First-principles data

| Formula | Space group | Theory | Result |
|---|---|---|---|
| Ba1 Co3 Pb4 Tl2 | Cmcm | GGA-PBE | unit cell volume 981.2 Å³; number of formula units Z 4 |
| Mo1 Pd3 Si5 | P3m1 | GGA-PBEsol | unit cell volume (9 atoms) 143.5 Å³ |